We ran r²SCAN on the erbium nickel silicide ErNi5Si3 (No. 62) and found that its unit cell volume (36 atoms) is 455.4 Å³ and its volume per atom is 12.65 Å³.
We ran MACE-MPA-0 (machine-learned potential) on the Li-Sn compound Li9Sn4 (No. 194) and found that its unit cell volume is 494.4 Å³, its number of formula units Z is 2 and its volume per atom is 19.01 Å³.
When the yttrium indium nitride YInN2 (No. 166) is calculated with PBE, the unit cell volume (hexagonal axes, Z = 3) is 166.1 Å³ and the volume per atom is 13.85 Å³.
We ran r²SCAN+rVV10 on BiSb3Se6 (No. 26) and found that its cell volume is 561.4 Å³ and its number of formula units Z is 2.
When L12 PtCu3 is calculated with r²SCAN, the volume of the conventional unit cell is 50.41 Å³ and the number of atoms in the cell is 4.
When chromite (FeCr2O4) is calculated with PBEsol, the unit cell volume is 563.4 Å³ and the number of formula units Z is 8.
We ran LDA on In3Al3PAs5 (No. 156) and found that its conventional cell volume is 293.1 Å³, its number of formula units Z is 1 and its volume per atom is 24.42 Å³.
We ran rev-vdW-DF2 on SrCuIn2Ge (I4mm) and found that its unit-cell volume is 232.0 Å³ and its number of atoms in the cell is 10.